First-principles data

CuNiLa2 [P2_1/m] was studied in r2SCAN, where its shortest Ni–X distance (X any atom) equals 2.664 Å.